Crystal & Symmetry & Functional & Remark & Result \\
\hline
Ca-Ag-Au compound CaAg4Au8 & I4/mmm, No. 139 & r²SCAN & - & unit cell volume (26 atoms) 494.3 Å³ \\
Hf-Zr-Ni compound HfZrNi3 & Cmc2_1, No. 36 & PBEsol & - & unit cell volume 294.7 Å³; number of formula units Z 4 \\
RbIF & I4/mmm, No. 139 & r²SCAN & - & unit cell volume 366.0 Å³; number of atoms in the cell 12 \\
PdAu2Sn2Sb2 (palladium gold tin antimonide) & C2/m, No. 12 & PET-OMAD-S (machine-learned potential) & - & unit cell volume 318.1 Å³; number of atoms in the cell 14 \\
Nb-W-Co compound NbWCo4 & F-43m, No. 216 & r²SCAN & doubtful & unit cell volume 303.6 Å³; number of atoms in the cell 24 \\
Zr5CuSb3 (zirconium copper antimonide) & P6_3/mcm, No. 193 & r²SCAN & - & unit cell volume 373.9 Å³; number of formula units Z 2 \\
YSc3Ge2C & I4mm, No. 107 & r²SCAN & - & unit cell volume 278.5 Å³; number of atoms in the cell 14 \\
AlSnAsO4 & Pnma & r2SCAN+rVV10 & - & unit cell volume (28 atoms) 362.0 Å³; volume per atom 12.93 Å³ \\
Nb3WSe4S4 & P1 & PBE+D3(BJ) & - & unit cell volume (24 atoms) 474.1 Å³ \\
Cd3HgZn4Se8 (cadmium mercury zinc selenide) & R3m, No. 160 & PBEsol & - & unit cell volume (hexagonal axes) 1216 Å³; number of formula units Z 3; volume per atom 25.33 Å³ \\
antifluorite K2S & - & PBE & - & unit cell volume (Z = 4) 415.5 Å³ \\
Tl-In compound TlIn & R-3m, No. 166 & LDA & - & unit cell volume (hexagonal axes) 157.1 Å³; number of formula units Z 3 \\
YRhB4 & Pbam & r²SCAN & - & unit cell volume 244.6 Å³; number of formula units Z 4; volume per atom 10.19 Å³ \\
KIrS2 & R-3m & r²SCAN & - & unit cell volume (hexagonal axes) 239.5 Å³; number of atoms in the cell 12; volume per atom 19.96 Å³ \\
Sr3PrMg8(PO4)8 & P3 & PBE0 & - & unit cell volume 723.3 Å³; number of atoms in the cell 52 \\
CaAl2Si2-type BaCd2As2 & P-3m1 & r²SCAN & - & unit cell volume (5 atoms) 138.8 Å³ \\
Ni-Be compound NiBe3 & I4/mmm, No. 139 & r²SCAN & - & unit cell volume 66.80 Å³; number of atoms in the cell 8 \\
Y2NBrCl2 & C2/m & r2SCAN+rVV10 & - & unit cell volume 581.5 Å³; number of formula units Z 4; volume per atom 24.23 Å³ \\
LiAgPb2I6 & R3 & LDA & - & unit cell volume (hexagonal axes, 30 atoms) 1036 Å³ \\
MgY3Pd2CuAl2 & Amm2, No. 38 & r2SCAN+rVV10 & - & unit cell volume (18 atoms) 359.4 Å³ \\
omeiite (OsAs2) & Pnnm & PET-MAD-S 1.6 (machine-learned potential) & - & unit cell volume (Z = 2) 103.4 Å³ \\
InAlAsSb & Pmm2, No. 25 & PBE+D3(BJ) & - & unit cell volume 113.6 Å³; number of formula units Z 1; volume per atom 28.39 Å³ \\
Ba7Cu24CoO32 (barium copper cobalt oxide) & Fmm2, No. 42 & r2SCAN+U & - & unit cell volume (256 atoms) 3748 Å³; volume per atom 14.64 Å³ \\
CoMn4S8 (cobalt manganese sulfide) & C2/m, No. 12 & PBEsol & - & unit cell volume 357.2 Å³; number of formula units Z 2 \\
BeSnF4 (beryllium tin fluoride) & P2/c, No. 13 & rev-vdW-DF2 & - & unit cell volume 177.4 Å³; number of formula units Z 2; volume per atom 14.78 Å³ \\
Ir-Sn-Pb compound Ir4Sn3Pb & Imm2, No. 44 & r²SCAN & - & unit cell volume 318.0 Å³; number of atoms in the cell 16 \\
ordered Sr0.25Ca0.75O & R-3m, No. 166 & r2SCAN+rVV10 & - & unit cell volume (hexagonal axes, 24 atoms) 346.8 Å³ \\
KO3Br & R3m, No. 160 & SCAN & - & unit cell volume (hexagonal axes) 246.2 Å³; number of formula units Z 3 \\
La2Co2Ge2N & C2/m, No. 12 & r²SCAN & - & unit cell volume (Z = 2) 254.4 Å³ \\
Ca2Au2PSb & P3m1, No. 156 & r²SCAN & - & unit cell volume 139.6 Å³; number of formula units Z 1 \\
LiF (lithium fluoride) & - & LDA & - & unit cell volume 61.42 Å³; number of formula units Z 4 \\
Lu4S4TeSe & C2/m, No. 12 & PBEsol & - & unit cell volume 520.3 Å³; number of atoms in the cell 20; volume per atom 26.01 Å³ \\